- Hg3SnS4 in I-42m, #121: r2SCAN unit cell volume (16 atoms) 446.4 Å³
- TiAlC2 in P4/mmm: r2SCAN-L unit cell volume 39.80 Å³, number of atoms in the cell 4